| compound | symmetry | method | volume of the unit cell (8 atoms) [Å³] | volume per atom [Å³] |
|---|---|---|---|---|
| Ag2 Cu4 Ni1 Zn1 | P4/mmm | r2SCAN meta-GGA | 104.5 | 13.06 |